crystal  symmetry  functional  result
Ca2Pd6P  C2/m  DFT (r2SCAN)  volume of the unit cell (18 atoms) 312.8 Å³; volume per atom 17.38 Å³
Sr₅Ca  Pmmn, orthorhombic  PET-OMat-S (machine-learned potential)  volume of the conventional unit cell 631.2 Å³; number of atoms in the cell 12; volume per atom 52.60 Å³